Computed values

SevenNet-0 (machine-learned potential) gives Ca2F2Li2SeTe (P4mm, No. 99) a conventional cell volume of 151.9 Å³ and a number of formula units Z of 1.
DFT-r2SCAN predicts that AlLa2LuO6 (I4/m, No. 87) has a cell volume V (Z = 2) of 253.5 Å³.
PBEsol+U gives Gd2LaOSn (P4/mmm, No. 123) (remark: not the ground state) a volume of the conventional unit cell of 115.2 Å³, a number of formula units Z of 1 and a volume per atom of 23.03 Å³.
PET-OMAD-S (machine-learned potential) gives C3Si2Ta3Zr2 (R3m, No. 160) a unit cell volume (hexagonal axes) of 418.3 Å³, a number of formula units Z of 3 and a volume per atom of 13.94 Å³.
PET-OMAD-S (machine-learned potential) gives KS2Y (R-3m, No. 166) a unit-cell volume (hexagonal axes, 12 atoms) of 300.0 Å³.
DFT-r2SCAN predicts that Ta5Al2C3 (R-3m) has a unit-cell volume (hexagonal axes, Z = 3) of 410.2 Å³ and a volume per atom of 13.67 Å³.
optPBE-vdW gives As3Ga3In2Sb2 (Imm2, No. 44) a volume of the unit cell of 579.1 Å³ and a number of atoms in the cell of 20.
r²SCAN+rVV10 predicts that Ni2RhSc (P4/mmm, No. 123) has a conventional cell volume (Z = 1) of 52.68 Å³ and a volume per atom of 13.17 Å³.
DFT (LDA) predicts that AsP (Cmc2_1, No. 36) has a unit cell volume (8 atoms) of 154.6 Å³.
DFT-r2SCAN gives B2MgO6Zr (R-3, No. 148) a volume of the unit cell (hexagonal axes) of 296.7 Å³ and a number of atoms in the cell of 30.
r²SCAN+rVV10 gives BaInSb (Pnma, No. 62) a unit cell volume (12 atoms) of 433.7 Å³.
DFT-r2SCAN predicts that Co2NbTa3 (Imma, No. 74) has a cell volume V of 753.1 Å³, a number of formula units Z of 8 and a volume per atom of 15.69 Å³.
DFT-PBEsol predicts that W6PtCu (Pm-3) has a volume of the conventional unit cell (Z = 1) of 120.7 Å³.
PBEsol+D3 predicts that As2CaS4 (R-3m, No. 166) has a unit cell volume (hexagonal axes) of 428.1 Å³ and a number of formula units Z of 3.
DFT-HSE06 gives MoRu3TaTi (P3m1, No. 156) a unit cell volume (Z = 1) of 88.93 Å³.
DFT-HSE06 predicts that O8P2SrTa (C2/m, No. 12) has a conventional cell volume (Z = 2) of 331.0 Å³ and a volume per atom of 13.79 Å³.
DFT-r2SCAN gives InNZn2 (Pmc2_1, No. 26) a cell volume V (Z = 20) of 1224 Å³ and a volume per atom of 15.30 Å³.
DFT-HSE06 predicts that Br4Cs2F2Ge (I4/mmm, No. 139) has a unit cell volume (Z = 2) of 611.2 Å³.
r²SCAN+rVV10 gives Ba3Br5F (Amm2) a unit-cell volume (18 atoms) of 542.9 Å³.
OFR2 predicts that Li2O (Fm-3m) has a unit cell volume of 95.04 Å³, a number of formula units Z of 4 and a volume per atom of 7.920 Å³.
DFT-r2SCAN predicts that Ca3Pd4Si4 (Immm, No. 71) has a unit cell volume of 424.6 Å³ and a number of atoms in the cell of 22.
MACE-MPA-0 (machine-learned potential) gives MnRh3Al2 (P4/mmm) (remark: not the ground state) a unit cell volume (6 atoms) of 82.39 Å³.
SevenNet-0 (machine-learned potential) gives LaAu5 (F-43m) a volume of the unit cell of 506.0 Å³ and a number of formula units Z of 4.
DFT-PBEsol predicts that MnPRu (P-62m, No. 189) (remark: not the ground state) has a unit cell volume of 115.5 Å³ and a number of atoms in the cell of 9.
r²SCAN+SOC gives I6Na2PbSr (R3, No. 146) a volume of the unit cell (hexagonal axes, 30 atoms) of 1262 Å³.
DFT-r2SCAN predicts that C2Cu2N2SSe (P3m1, No. 156) has a unit-cell volume of 292.3 Å³, a number of atoms in the cell of 16 and a volume per atom of 18.27 Å³.
DFT-PBEsol gives BaC2CaO6 (R-3m, No. 166) a unit cell volume (hexagonal axes, 30 atoms) of 416.1 Å³.
DFT-HSE06 gives wurtzite-kesterite Ag2S4SiZn a volume of the unit cell (Z = 2) of 338.5 Å³.
DFT-r2SCAN gives Ga2O3Zr (P2_1/c, No. 14) a volume of the unit cell of 970.6 Å³ and a number of formula units Z of 12.
MACE-MPA-0 (machine-learned potential) gives ordered Sc0.25Al0.75N (Cm, No. 8) a volume of the conventional unit cell of 185.3 Å³ and a number of atoms in the cell of 16.
GFN1-xTB (tight binding) gives zinc-blende GeSi a conventional cell volume of 185.1 Å³ and a number of formula units Z of 4.
DFT-r2SCAN predicts that α-NaFeO2-type HfN2Sr has a cell volume V (hexagonal axes, Z = 3) of 170.8 Å³.